CsLiO4S [Pnma, no. 62], hydrogen at an interstitial site / HSE06 (remark: The perfect crystal gains by a distortion that a defect or a carrier set off in another calculation, so it is probably unstable at 0 K, and these numbers are for the undistorted form) / transition level above valence band (+1/-1) 4.60 eV / transition level below conduction band (+1/-1) 2.52 eV
As7In8P [F-43m, no. 216], magnesium-on-indium substitution, site 16e at 0.62 0.62 0.62 / r²SCAN+rVV10 with HSE06 band edges / transition level above valence band (0/-1) 0.03 eV / transition level below conduction band (0/-1) 0.51 eV
alpha-quartz O2Si [P3221, no. 154], magnesium-on-silicon substitution paired with hydrogen at an interstitial site / PBE0 (remark: Mg_Si–H_i(-3) is lower with its parts further apart; the host may rearrange around Mg_Si–H_i(-3); Mg_Si–H_i(-3) may not be converged) / transition level above valence band (-1/-3) 7.96 eV
AlLi3N2 [Ia-3, no. 206], magnesium-on-lithium substitution / HSE06 (remark: further charges may be stable) / transition level above valence band (+1/0) 4.08 eV / transition level below conduction band (+1/0) 0.07 eV
perovskite O3ScY, nitrogen-on-oxygen substitution, site 8d at 0.19 0.57 0.69 / r²SCAN with HSE06 band edges (remark: further charges may be stable) / transition level above valence band (0/-1) 2.09 eV / transition level below conduction band (0/-1) 4.24 eV
BaFS [C2/m, no. 12], vacancy on the sulfur sublattice / DD-RSH-CAM / transition level above valence band (+1/0) 0.83 eV / transition level below conduction band (+1/0) 4.08 eV
H2O3PRb [P21/c, no. 14], nitrogen-on-oxygen substitution, site 4e at 0.33 0.13 0.76 / r²SCAN with HSE06 band edges / transition level above valence band (+3/+1) 0.65 eV / transition level below conduction band (+3/+1) 7.45 eV / transition level above valence band (0/-1) 3.90 eV / transition level below conduction band (0/-1) 4.20 eV
CdCsErTe3 [Cmcm, no. 63], fluorine-on-tellurium substitution, site 8f at 0 0.38 0.54 / r²SCAN+rVV10 with HSE06 band edges (remark: further charges may be stable; 4f levels left out) / transition level above valence band (+1/-1) 1.25 eV / transition level below conduction band (+1/-1) 0.95 eV
tetragonal scheelite BiO4V, antisite bismuth on the vanadium sublattice / r²SCAN with HSE06 band edges (remark: further charges may be stable) / transition level above valence band (0/-2) 1.62 eV / transition level below conduction band (0/-2) 1.67 eV
K2MgH4 [I4/mmm], Ba on K's site / HSE06 / transition level above valence band (+1/0) 4.08 eV / transition level below conduction band (+1/0) 0.43 eV
β-Ga2O3 [C2/m, no. 12], titanium-on-gallium substitution paired with a vacancy on the gallium sublattice / HSE06 / transition level above valence band (+1/0) 0.64 eV / transition level below conduction band (+1/0) 3.54 eV / transition level above valence band (0/-2) 1.69 eV / transition level below conduction band (0/-2) 2.49 eV
CdGeAsP [I212121], Gd on Cd's site / HSE06 (remark: 4f levels left out) / transition level above valence band (+1/0) 1.05 eV / transition level below conduction band (+1/0) 0.00 eV